Compound & Space group & Functional & Remark & Result \\
\hline
Na$_2$FeGeCl$_6$ & P1, No. 1 & r2SCAN+U & - & energy above hull 50 meV/atom; density 2.71 g/cm³ \\
NaPbF$_5$ & C2/c, No. 15 & DFT (r2SCAN) & - & energy above hull 21 meV/atom; cohesive energy 3.56 eV/atom; density 4.63 g/cm³; formation energy with spin-orbit coupling -2.330 eV/atom \\
Sr$_2$Y$_2$Cu$_2$O$_7$ & Ima2, No. 46 & r2SCAN+U & - & energy above hull 75 meV/atom; density 5.57 g/cm³ \\
Ni$_3$(PO$_4$)$_2$ (trinickel bis(orthophosphate)) & P-1, No. 2 & r2SCAN+U & - & energy above hull 52 meV/atom; density 4.28 g/cm³ \\
RbAlW$_2$O$_8$ (rubidium aluminium tungstate) & P-3m1, No. 164 & DFT (r2SCAN) & - & energy above hull 14 meV/atom; cohesive energy 6.14 eV/atom; density 5.01 g/cm³; formation energy with spin-orbit coupling -2.548 eV/atom \\
SrAu$_2$F$_8$ & I-4, No. 82 & DFT (r2SCAN) & - & energy above hull 0.0 meV/atom; cohesive energy 3.51 eV/atom; density 6.30 g/cm³; formation energy with spin-orbit coupling -2.106 eV/atom \\
C$_{15}$H$_{18}$N$_2$O$_3$ & P-1, No. 2 & r2SCAN+rVV10 & - & energy above hull 232 meV/atom; cohesive energy 4.78 eV/atom; density 1.44 g/cm³ \\
B$_6$N$_6$H$_{10}$ & C2/c, No. 15 & r2SCAN+rVV10 & - & energy above hull 123 meV/atom; cohesive energy 4.74 eV/atom; density 1.32 g/cm³ \\
RbRuF$_5$ & C2/c, No. 15 & DFT (r2SCAN) & - & energy above hull 29 meV/atom; cohesive energy 4.00 eV/atom; density 4.05 g/cm³ \\
MgAgSb (magnesium silver antimonide) & I-4c2, No. 120 & DFT (r2SCAN) & - & energy above hull 23 meV/atom; cohesive energy 2.64 eV/atom; density 6.27 g/cm³; formation energy with spin-orbit coupling -0.264 eV/atom \\
KCd$_2$AlF$_8$ & P2/m, No. 10 & DFT (r2SCAN) & - & energy above hull 84 meV/atom; cohesive energy 4.12 eV/atom; density 4.34 g/cm³ \\
Ca$_8$P$_5$Cl & I-4, No. 82 & DFT (r2SCAN) & - & energy above hull 0.0 meV/atom; cohesive energy 4.01 eV/atom; density 2.54 g/cm³ \\
Sr$_2$ScTaO$_6$ & P2$_1$/c, No. 14 & DFT (r2SCAN) & - & energy above hull 0.0 meV/atom; cohesive energy 6.76 eV/atom; density 6.30 g/cm³; formation energy with spin-orbit coupling -3.501 eV/atom \\
antifluorite Li$_6$CoO$_4$ & - & r2SCAN+U & - & energy above hull 0.0 meV/atom; density 2.80 g/cm³ \\
SrCuCmSe$_3$ & Cmcm, No. 63 & r2SCAN+rVV10 & - & energy above hull 0.0 meV/atom; cohesive energy 4.79 eV/atom; density 7.10 g/cm³; net moment 0.00 μB per formula unit; formation energy with spin-orbit coupling -1.725 eV/atom \\
ordered Cs$_{0.5}$Na$_{0.5}$Au & Pnma, No. 62 & DFT (r2SCAN) & - & energy above hull 33 meV/atom; cohesive energy 2.48 eV/atom; density 7.09 g/cm³; formation energy with spin-orbit coupling -0.289 eV/atom \\
Sr$_2$CeUO$_6$ & P2$_1$/c, No. 14 & r2SCAN+U & - & energy above hull 0.0 meV/atom; density 6.67 g/cm³ \\
BaCo3O6 & C2/m & r2SCAN+U & - & energy above hull 0.0 meV/atom; density 5.35 g/cm³ \\
RbCaCl3 & I4/mcm & r2SCAN+rVV10 & - & energy above hull 0.0 meV/atom; cohesive energy 4.04 eV/atom; density 2.61 g/cm³ \\
Rb$_2$Te$_3$ & Immm, No. 71 & r2SCAN+rVV10 & - & energy above hull 0.0 meV/atom; cohesive energy 2.71 eV/atom; density 4.71 g/cm³; formation energy with spin-orbit coupling -0.865 eV/atom \\
InBiPo & Pnma, No. 62 & r2SCAN+rVV10 & - & energy above hull 0.0 meV/atom; cohesive energy 2.75 eV/atom; density 8.18 g/cm³; formation energy with spin-orbit coupling -0.149 eV/atom \\
Cs$_4$OBrF & P2$_1$/m, No. 11 & r2SCAN+rVV10 & - & energy above hull 78 meV/atom; cohesive energy 3.07 eV/atom; density 4.39 g/cm³ \\
KBrF2 & R-3m & DFT (r2SCAN) & - & energy above hull 0.0 meV/atom; cohesive energy 2.86 eV/atom; density 2.73 g/cm³ \\
KAc2(IO6)(O2) & P2/m & DFT (r2SCAN) & - & energy above hull 34 meV/atom; cohesive energy 4.66 eV/atom; density 6.92 g/cm³; formation energy with spin-orbit coupling -1.987 eV/atom \\
NaCaFe$_2$Si$_4$O$_{12}$ & P1, No. 1 & r2SCAN+U & - & energy above hull 1 meV/atom; density 3.61 g/cm³ \\
NaAgMnTe$_2$ & P3m1, No. 156 & r2SCAN+rVV10 & - & energy above hull 6 meV/atom; cohesive energy 3.16 eV/atom; density 5.44 g/cm³; formation energy with spin-orbit coupling -0.596 eV/atom \\
RuAl$_3$ & P4$_2$/mnm, No. 136 & DFT (r2SCAN) & - & energy above hull 79 meV/atom; cohesive energy 4.79 eV/atom; density 4.38 g/cm³ \\
RaCo(SO4)2 & P-1 & r2SCAN+U & - & energy above hull 20 meV/atom; density 4.57 g/cm³; formation energy with spin-orbit coupling -2.012 eV/atom \\
KCaLaH6 & P-6 & DFT (r2SCAN) & - & energy above hull 17 meV/atom; cohesive energy 2.90 eV/atom; density 2.97 g/cm³ \\
half-Heusler HoPdSb & - & DFT (r2SCAN) & 4f levels left out & energy above hull 0.0 meV/atom; density 9.35 g/cm³; formation energy with spin-orbit coupling -1.253 eV/atom \\
K4MgPu3O12 & Im-3m & DFT (r2SCAN) & - & energy above hull 42 meV/atom; cohesive energy 5.02 eV/atom; density 6.26 g/cm³; formation energy with spin-orbit coupling -2.646 eV/atom \\
C$_{18}$H$_{26}$ & P-1, No. 2 & r2SCAN+rVV10 & - & energy above hull 113 meV/atom; cohesive energy 4.61 eV/atom; density 1.19 g/cm³ \\